DFT results

C4SiTi6 (Cmcm); r²SCAN; second-order elastic constant C11: 403 GPa; second-order elastic constant C12: 122 GPa; second-order elastic constant C13: 110 GPa; second-order elastic constant C22: 378 GPa; second-order elastic constant C23: 116 GPa; second-order elastic constant C33: 366 GPa
AuBa3NaO6 (R-3c); r²SCAN; second-order elastic constant C11: 158 GPa; second-order elastic constant C12: 70.6 GPa; second-order elastic constant C13: 52.3 GPa; second-order elastic constant C33: 151 GPa; second-order elastic constant C44: 43.7 GPa; second-order elastic constant C14: -1.9 GPa